DFT results

CdMg3O4 (space group Pmmm, orthorhombic), at a temperature of 600 K / r2SCAN / lattice thermal conductivity within one 100 nm grain (a): 4.2 W/(m K) / lattice thermal conductivity within one 100 nm grain (b): 3.0 W/(m K) / lattice thermal conductivity within one 100 nm grain (c): 2.4 W/(m K)
CsHgPo (space group Immm, orthorhombic) / r2SCAN+rVV10 / absorption of a small sphere in water (400 to 700 nm): 10 μm²/μm³ / absorption of a small sphere in water (700 to 1350 nm): 3.2 μm²/μm³